Simulation summary

Compound & Space group & Method & η × f$_{3dB}$ [GHz] & QE at 355 nm [%] \\
\hline
Na$_2$Ge$_2$S$_5$ & Cmcm & a photodiode's simulation (drift-diffusion, with HSE06's gap and AMSET on r2SCAN's bands) & 0.00 & 0.00 \\